First-principles data

Q: What does r2SCAN give for La4Rh3 on InGaP2(001)?
A: The interface energy is -1.38 J/m².

Task: estimate the r2SCAN+rVV10 result for Ba2 O1 S1 (space group Pnma).
Answer: quadrupole coupling size (S) 2.77 MHz and highest NQR line (S) 1.52 MHz